When Ag₃SF (R3) is calculated with DFT (r2SCAN) (remark: signs depend on the cell's orientation), the d11 is -17.5 pC/N, the d14 is 27.2 pC/N, the d15 is -25.4 pC/N, the d22 is -5.9 pC/N, the d31 is -22.2 pC/N and the d33 is 28.0 pC/N.
When Nb₂Ir₂InSb (I-42d) is calculated with DFT (r2SCAN) (remark: signs depend on the cell's orientation), the d14 is 12.5 pC/N and the d36 is 12.9 pC/N.
We ran DFT (r2SCAN) on Cu2CdGeSe3S (Cm) (remark: signs depend on the cell's orientation) and found that its d31 is -0.7 pC/N, its d32 is 1.1 pC/N, its d33 is 0.5 pC/N and its d35 is -0.1 pC/N.
We ran DFT (r2SCAN) on SrMg₂MoN₄ (Pmn2₁) (remark: signs depend on the cell's orientation) and found that its d15 is 1.2 pC/N, its d24 is 17.3 pC/N, its d31 is 6.0 pC/N, its d32 is -0.7 pC/N and its d33 is -7.3 pC/N.
We ran DFT (r2SCAN) on CeHf₇O₁₆ (P1) (remark: signs depend on the cell's orientation) and found that its d31 is 0.9 pC/N, its d32 is -0.8 pC/N, its d33 is 1.0 pC/N, its d34 is -2.0 pC/N, its d35 is -1.2 pC/N and its d36 is 0.8 pC/N.
We ran r2SCAN+rVV10 and r2SCAN on AgMg₂AlTe₄ (I-42m) (remark: signs depend on the cell's orientation) and found that its d14 is -7.2 pC/N and its d36 is -3.9 pC/N.
When ZnGaPS (R3m) is calculated with DFT (r2SCAN) (remark: signs depend on the cell's orientation), the d15 is 0.6 pC/N, the d22 is 0.2 pC/N, the d31 is 0.2 pC/N and the d33 is 0.0 pC/N.
We ran DFT (r2SCAN) on TaNbO₅ (Cc) (remark: signs depend on the cell's orientation) and found that its d31 is -17.8 pC/N, its d32 is 14.4 pC/N, its d33 is 32.9 pC/N and its d35 is -55.6 pC/N.
When CaGeTe₂ (Pm) is calculated with r2SCAN+rVV10 and r2SCAN (remark: signs depend on the cell's orientation), the d31 is 0.3 pC/N, the d32 is 3.5 pC/N, the d33 is 2.7 pC/N and the d35 is -3.9 pC/N.
When MgHgSn2P4 (I-4) is calculated with r2SCAN+rVV10 and r2SCAN (remark: signs depend on the cell's orientation), the d14 is 3.5 pC/N, the d15 is 0.5 pC/N, the d31 is 0.5 pC/N and the d36 is 2.1 pC/N.
We ran DFT (r2SCAN) on La₃AgSnS₇ (P6₃) (remark: signs depend on the cell's orientation) and found that its d14 is -2.2 pC/N, its d15 is -4.0 pC/N, its d31 is -13.1 pC/N and its d33 is 29.8 pC/N.